DFT results

Crystal & Space group & Functional & Remark & Result \\
\hline
CuGeI$_{2}$ & #164 & r2SCAN+rVV10 & - & unit cell volume (Z = 2) 239.0 Å³ \\
mullite-type Bi$_{2}$Fe$_{4}$O$_{9}$ & - & GGA-PBE & - & unit cell volume 418.8 Å³; number of formula units Z 2 \\
CaPbTi2O6 & Amm2 & GGA-PBEsol & - & unit cell volume 248.8 Å³; number of atoms in the cell 20 \\
SiGeO4 & Cmmm & GGA-PBE & - & unit cell volume 107.1 Å³; number of formula units Z 2 \\
Zn2SbMn3O8 & R-3m & optPBE-vdW & not the ground state & unit cell volume (hexagonal axes, 42 atoms) 504.8 Å³ \\
ErFe2Si2 & I4/mmm & r²SCAN & - & unit cell volume (10 atoms) 152.8 Å³ \\
MgVIr4Ga2 & P4/mmm & DFT-LDA & - & unit cell volume 108.3 Å³; number of atoms in the cell 8 \\
MgRu$_{2}$O$_{8}$ & #1 & r2SCAN+rVV10 & - & unit cell volume 179.0 Å³; number of atoms in the cell 11 \\
Sr$_{5}$Gd$_{2}$Se$_{4}$S$_{4}$ & #65 & GGA-PBE & - & unit cell volume (30 atoms) 883.8 Å³; volume per atom 29.46 Å³ \\
Hf$_{2}$Se$_{3}$S$_{3}$ & #6 & r2SCAN+rVV10 & - & unit cell volume (8 atoms) 175.5 Å³ \\
LuSeCl & #11 & r²SCAN & - & unit cell volume (6 atoms) 150.4 Å³ \\
LaInF$_{6}$ & #148 & SevenNet-l3i5 (machine-learned potential) & - & unit cell volume (hexagonal axes) 512.0 Å³; number of formula units Z 3 \\